{"compound": "Ag3Zn", "space_group": "Pm-3m", "method": "vdW-DF", "cell volume V (4 atoms) [Å³]": 73.11}
{"compound": "RbPbSbCl6", "space_group": "P312", "method": "PET-OMat-S (machine-learned potential)", "unit cell volume [Å³]": 335.3, "number of formula units Z": 1, "volume per atom [Å³]": 37.25}
{"compound": "Ba2MgCrO6", "space_group": "Fm-3m", "method": "DFT (PBEsol)", "unit cell volume [Å³]": 489.8, "number of formula units Z": 4}
{"compound": "K2TlAgF4", "space_group": "P4/mmm", "method": "r2SCAN meta-GGA", "unit-cell volume [Å³]": 146.9, "number of atoms in the cell": 8}
{"compound": "iron hemiboride (Fe2B)", "space_group": "C2/m", "method": "HSE06 hybrid DFT", "volume of the unit cell (Z = 4) [Å³]": 116.6}
{"compound": "Ba2InO4", "space_group": "I4/mmm", "method": "DFT (PBEsol)", "unit cell volume (14 atoms) [Å³]": 233.7}
{"compound": "TiVAlB6", "space_group": "P-6m2", "method": "DFT (PBE)", "cell volume V [Å³]": 74.07, "number of atoms in the cell": 9, "volume per atom [Å³]": 8.230}
{"compound": "CaSiO2S", "space_group": "P4mm", "method": "r2SCAN meta-GGA", "volume of the unit cell [Å³]": 66.83, "number of formula units Z": 1}
{"compound": "tellurium (Te)", "space_group": "C2", "method": "DFT-LDA", "unit-cell volume [Å³]": 185.4, "number of atoms in the cell": 6}
{"compound": "Ti4Mo", "space_group": "R-3m", "method": "optB86b-vdW", "unit-cell volume (hexagonal axes) [Å³]": 245.3, "number of atoms in the cell": 15, "volume per atom [Å³]": 16.36}
{"compound": "In3WN5", "space_group": "P21", "method": "r2SCAN meta-GGA", "unit-cell volume (72 atoms) [Å³]": 1200, "volume per atom [Å³]": 16.67}
{"compound": "LiAg3", "space_group": "Pm-3m", "method": "r2SCAN+D4", "volume of the unit cell [Å³]": 65.20, "number of formula units Z": 1}